Compound & Space group & Method & Remark & Formation enthalpy [eV per atom] & expt. \\
\hline
hexagonal AgCN & P6mm & r²SCAN+D3(BJ) & doubtful: it relaxed to a cell whose proportions differ from the given one's by over 8% & 0.46 & AgCN (trigonal, R3m): formation enthalpy 146 kJ/mol (298 K) \\
triclinic KPI3 & P-1 & r²SCAN+rVV10 & - & -0.67 & - \\
orthorhombic yttrium iridium silicide YIr2Si4 & Pnma & DFT (r2SCAN) & - & -0.82 & - \\
BaGe2O4 & P-1 & DFT (r2SCAN) & - & -2.13 & - \\
tetragonal barium manganese arsenide BaMn2As2 & I4/mmm & PBE+D3 & - & -0.67 & - \\
Mn2FeMoO6 & R3 & DFT (PBEsol) & doubtful: the run may have ended in a false, metastable or unconverged electronic or spin state & -1.60 & - \\
tetragonal Y-Mg-Co compound Y4Mg3Co & P4/mmm & DFT (r2SCAN) & - & -0.11 & - \\
hexagonal ReB2 & P6_3/mmc & DFT (PBEsol) & - & -0.47 & - \\
rhombohedral Sc-Pt-Ni-Ga compound Sc4PtNi2Ga & R-3m & DFT (LDA) & doubtful: it includes the strain energy of another functional's geometry & -0.73 & - \\
hexagonal Ta-Mn-Fe compound Ta2MnFe3 & P6_3/mmc & DFT (r2SCAN) & - & -0.08 & - \\
hexagonal thallium niobium sulfide TlNbS2 & P-6m2 & DFT (r2SCAN) & - & -1.05 & - \\
tetragonal yttrium iron gold carbide Y2FeAuC & P4/mmm & DFT (r2SCAN) & - & -0.57 & - \\